Simulation summary

C$_{2}$MnO$_{6}$Sr in R$\bar{3}$ / PET-OMat, harmonic, on a structure that the potential relaxed and DFT didn't / upper-to-lower edge frequency ratio of the lowest phonon band gap (machine-learning potential, 1 if no gap) 1.05 / zero-point energy from a machine-learned potential 95.1 meV atom⁻¹ / vibrational contribution to the entropy at T = 298 K (ML potential) 201 J/(mol K)
Hf3InN4 in Pm-3m / PET-OMAD-S (machine-learned potential) / directionally averaged linear coefficient of thermal expansion (CTE) at 300 K 7.172 10⁻⁶/K / average Grüneisen parameter at 300 K 1.730 / constant-pressure heat capacity at 300 K 163.44 J/(mol K) / entropy at 298.15 K 183.20 J/(mol K)